First-principles data

ZrTaO<sub>4</sub>F in No. 17
functional: HSE06
calculated density: 6.381 g cm⁻³
average nearest-neighbor distance ⟨d<sub>NN</sub>⟩: 1.941 Å
length of lattice vector a: 4.098 Å
unit-cell edge length b: 6.207 Å
lattice parameter c: 7.268 Å
average distance from Ta to its 5 nearest neighbors: 1.940 Å

FeIr4 in I4/m
functional: r²SCAN
calculated density: 19.76 g cm⁻³
decomposition energy (negative if stable): 19 meV per atom
E<sub>coh</sub> per atom: 6.71 eV atom⁻¹
density of states at the Fermi energy: 0.74 per eV per atom